DFT results

When InAl2P2As (I-4m2) is calculated with HISS, the calculated band-gap energy is 2.5 eV.
When C8H13I2NO (P21) is calculated with r2SCAN+rVV10, the shear elastic modulus is 4.5 GPa, the Young's modulus (Y) is 11.9 GPa, the Poisson coefficient is 0.32, the mass density is 2.25 g/cm³, the bulk modulus under hydrostatic loading is 10.1 GPa and the elastic anisotropy (universal index) is 3.0.
When Fe5RhAl6 (Cmmm) is calculated with r2SCAN, the worst-axis ρ_0λ is 30.6 ×10⁻¹⁶ Ω m².
When the BeS (110)/GaP (110) interface is calculated with r2SCAN+rVV10 with HSE06 band edges, the band offset VBM(film) − VBM(substrate) is -1.41 eV and the band offset CBM(film) − CBM(substrate) is 0.457 eV.
When AgRh(SO4)2 (C2/m) is calculated with r2SCAN, the shear elastic modulus is 27.7 GPa, the Young's modulus (Y) is 71.6 GPa, the Poisson coefficient is 0.29, the mass density is 4.48 g/cm³, the bulk modulus under hydrostatic loading is 45.9 GPa and the elastic anisotropy (universal index) is 1.9.
When Ca2PdCu (Fm-3m) is calculated with r2SCAN, the colour parameter L* is 86, the color coordinate a* is 2, the CIELAB b* (+ yellow, − blue) is 15 and the CIE 1976 a,b chroma is 16.
When KNbO3 (P4mm) (+3.6% shear strain between [110] and [001]) is calculated with TPSS, the calculated lowest direct bandgap is 3.140 eV.
We ran EAM (force field) on the Co2Al5(11-20) surface (R-3m) (6.9 Å film) and found that its surface formation energy is 1.3 J/m².
We ran r2SCAN on InZr2(PO4)3 (R-3c) and found that its effective mass of electrons is 3.90 m0.
We ran r2SCAN with HSE06 band edges on interstitial Sc (Sc_i) in CuScS2 (P3m1) (in the growth that favours it most) (remark: further charges may be stable) and found that its defect formation energy E^f for a mid-gap Fermi level is 2.86 eV.
When HfIrAl (Pnma) is calculated with r2SCAN, the shear elastic modulus is 40.6 GPa, the Young's modulus (Y) is 113 GPa, the Poisson coefficient is 0.39, the mass density is 12.9 g/cm³, the bulk modulus under hydrostatic loading is 177 GPa and the elastic anisotropy (universal index) is 5.2.
We ran r2SCAN on CaYPd4Ge2 (P-6m2) and found that its ΔE_f is -0.8 eV per atom.
We ran r2SCAN on FePt4CuGa2 (P4/mmm) and found that its D(E_F) is 0.36 per eV per atom.
When Rb2YCu3F12 (C2) is calculated with r2SCAN shifted to the HSE06 gap, the calculated absorption onset relative to the band gap is 0.02 eV, the direct absorption onset at α = 10 μm⁻¹ is 1.74 eV and the ideal solar cell efficiency for a 0.5 μm thick absorber with direct absorption only is 26.8 %.
When Zn2HgS3 (P1) is calculated with HSE06, the calculated lowest direct bandgap is 1.923 eV and the hole conductivity effective mass (directional harmonic mean) is 0.555 m0.
We ran r2SCAN+rVV10 shifted to the HSE06 gap on LiAlCr4Te8 (F-43m) and found that its absorption coefficient at 589 nm from direct transitions is 31 per μm and its ideal solar cell efficiency for a 0.5 μm thick absorber with direct absorption only is 9.7 %.